DFT results

BCuS2 [I-42d], copper self-interstitial | DD-RSH-CAM | ε(1+/1−) − Ev: 2.61 eV | Ec − ε(1+/1−): 0.51 eV
NbNiAl [Amm2] | r2SCAN | N(EF): 0.76 per eV per atom
hexagonal gallium nitride (0001)A/gallium selenide (0001) (P63/mmc) stack | r2SCAN+rVV10 with HSE06 band edges | barrier height for holes going from the film to the substrate: -2.25 eV | barrier height for electrons going from the substrate to the film: -0.844 eV
gallium antimonide/In0.0625Al0.9375P0.125Sb0.875 heterostructure, (001) orientation, at the in-plane lattice constant of GaSb | HSE06+SOC | barrier height for holes going from the first layer to the second layer: 0.463 eV | calculated bandgap of the first layer: 0.589 eV | calculated bandgap of the second layer: 1.378 eV